DFT results

Formula	Symmetry	Functional	C$_{abs}$/V of a small sphere in water (400–700 nm) [μm²/μm³]	C$_{abs}$/V of a small sphere in water (700–1350 nm) [μm²/μm³]
La$_4$Pd$_3$Al	Pmm2	r2SCAN	22	6.1
Sc$_2$Pt$_2$In	P4/mbm	r2SCAN	19	4.6
Sr$_5$ZnGa$_4$	P4/mmm	r2SCAN	31	6.0
Y$_2$Mg$_3$In$_4$	Cmce	r2SCAN	14	4.3
La$_3$Ir$_3$Ga	Cmcm	r2SCAN	14	5.2
ScCoPdAl	F$\bar{4}$3m	r2SCAN	20	5.6
Sr$_2$Pd$_6$Sb$_3$	P$\bar{6}$2m	r2SCAN	20	5.7
MoNiB	P2$_1$/m	r2SCAN	10	3.6
Ca$_6$MgNi	R$\bar{3}$m	r2SCAN	64	4.6
Sc$_2$CO	Pmmn	r2SCAN	13	4.7
NbB2	I41/amd	r2SCAN	23	2.1
LuNiH$_4$	Cmcm	r2SCAN	21	14
NiIr2Cu	P4mm	r2SCAN	10	2.1
Zr$_6$AgBi$_2$	P$\bar{6}$2m	r2SCAN	16	4.7
Y$_2$Pd$_9$Ag	P4/mmm	r2SCAN	13	7.2
PrNi$_2$Ge$_2$	I4/mmm	r2SCAN	18	10
Ca$_5$Pt$_4$Au	P4/mmm	r2SCAN	30	3.0
La3IrAu2	C2/m	r2SCAN	24	4.0
Ca$_6$MgAl	I4/mmm	r2SCAN	48	5.4
Ca$_2$Pt$_4$Ge$_3$P	P$\bar{4}$m2	r2SCAN	28	4.8
Pd$_2$PtAu	R$\bar{3}$m	r2SCAN	15	3.2
Ni$_2$RhIr$_2$	P$\bar{3}$m1	r2SCAN	8.8	1.9
Ca$_2$ZnSi$_3$	Fmmm	r2SCAN	11	11
Ni$_2$PtCu$_2$Zn$_2$	C2/m	r2SCAN	18	4.4